First-principles data

crystal & symmetry & method & result \\
\hline
LiCeIBr4 & C2/m & r2SCAN+rVV10 & unit cell volume 971.9 Å³; number of atoms in the cell 28; volume per atom 34.71 Å³ \\
Ti4GaSi & I422 & MACE-MPA-0 (machine-learned potential) & unit cell volume (Z = 2) 191.2 Å³ \\
Ni2AuAgSn4 & C2/m & BEEF-vdW & unit cell volume 334.8 Å³; number of atoms in the cell 16 \\
MgZnGeSiAs4 & I-4 & r2SCAN meta-GGA & unit cell volume 368.4 Å³; number of formula units Z 2 \\
CuAsTe2 & Pnma & r2SCAN+rVV10 & unit cell volume 425.4 Å³; number of atoms in the cell 16 \\
Ta4Se3S3 & Pm & DFT (PBEsol) & unit cell volume 182.8 Å³; number of formula units Z 1; volume per atom 18.28 Å³ \\
MgAu2 & Cmcm & r2SCAN meta-GGA & unit cell volume 208.7 Å³; number of formula units Z 4 \\
dititanium nitride & P-31m & r2SCAN meta-GGA & unit cell volume 109.5 Å³; number of atoms in the cell 9 \\
2H-indium(III) arsenide & - & DFT-LDA & unit cell volume (Z = 2) 110.5 Å³ \\
Ca2MgHgN2I2 & Cmm2 & PBEsol+D3 & unit cell volume 401.4 Å³; number of formula units Z 2 \\
Ba4Ag2AsP & P2/m & r2SCAN meta-GGA & unit cell volume 315.5 Å³; number of atoms in the cell 8 \\
marcasite-type RuP2 & Pnnm & optB86b-vdW & unit cell volume (Z = 2) 87.66 Å³ \\
Sr4RuO6 & R-3c & r2SCANh & unit cell volume (hexagonal axes) 970.9 Å³; number of atoms in the cell 66 \\
MnPO4 & P-1 & r2SCAN+U & unit cell volume (12 atoms) 148.0 Å³ \\
Sn2PbGe8Si3 & Cm & GFN1-xTB (tight binding) & unit cell volume (28 atoms) 718.7 Å³; volume per atom 25.67 Å³ \\
CdAl2Te4 & P4/nbm & optPBE-vdW & unit cell volume (14 atoms) 448.3 Å³ \\
SrAgGe & Pnma & DFT (PBE) & unit cell volume (12 atoms) 295.4 Å³ \\
Al3Ga3S6Te2Se & Cm & HSE06 hybrid DFT & unit cell volume 734.5 Å³; number of formula units Z 2; volume per atom 24.48 Å³ \\
TaMoSe4 & C2/m & PBE+D3(BJ) & unit cell volume (Z = 4) 489.6 Å³; volume per atom 20.40 Å³ \\
Hf2TiNbN & P4/mmm & HSE06 hybrid DFT & unit cell volume (Z = 1) 82.45 Å³ \\
Nb5BeSi2 & I4/mcm & DFT (PBEsol) & unit cell volume 488.3 Å³; number of atoms in the cell 32; volume per atom 15.26 Å³ \\
ZrMnAu2 & P63/mmc & r2SCAN meta-GGA & unit cell volume 151.1 Å³; number of atoms in the cell 8 \\
NaInS2 & R-3m & PET-OMAD-S (machine-learned potential) & unit cell volume (hexagonal axes, 12 atoms) 249.3 Å³ \\
CaCrO3 & Pnma & PBE+U & unit cell volume 218.8 Å³; number of atoms in the cell 20 \\